According to PBEsol, NaLiV2S4 (space group No. 164) has a K0 of 85 GPa.